Crystal	Symmetry	System	Method	Result
TiFeRuAl	No. 216	-	r2SCAN	net spin moment 0.00 μ_B/atom
Cs3TiF7	No. 127	-	r2SCAN	slope of Eg versus pressure -33.0 meV/GPa; calculated hydrostatic deformation potential of the gap (dE_g/dlnV) 0.83 eV; calculated aV (lowest direct gap) 0.83 eV; modulus of hydrostatic compression 25.2 GPa
AlAs/GaAs0.9375Sb0.0625 interface on a (001) AlAs substrate	-	-	HSE06 + spin-orbit coupling	CBO (GaAs0.9375Sb0.0625 relative to AlAs) -0.179 eV; VBO (AlAs relative to GaAs0.9375Sb0.0625) -0.696 eV; calculated band gap Eg of AlAs 1.992 eV; calculated band gap Eg of GaAs0.9375Sb0.0625 1.117 eV
HgCdS2	I-42d	-	HSE06 with spin-orbit coupling where it matters, at 300 K	density of states effective mass for electrons mde with the HSE06 hybrid functional 0.12 m_0
Ba5Mg2	No. 72	(0 1 0) facet, top layer Ba, then Mg	r2SCAN	displacement of surface barium atoms away from the middle of the slab -0.04 Å
La4MgIn12	No. 229	-	r2SCAN	ε2^inter(0.5 eV) 75; ε2^inter(0.75 eV) 70; ε2^inter(1 eV) 55; ε2^inter(1.25 eV) 49; ε2^inter(1.5 eV) 35; ε2^inter(2 eV) 19
Hf4FeSi	P4/mcc	-	r²SCAN + spin-orbit coupling	MAE density -5.93 MJ/m³; MAE -4.1 meV per magnetic atom; net spin magnetization 0.09 T
Li3MnPu2S6	No. 12	-	HSE06	calculated smallest direct gap 0.17 eV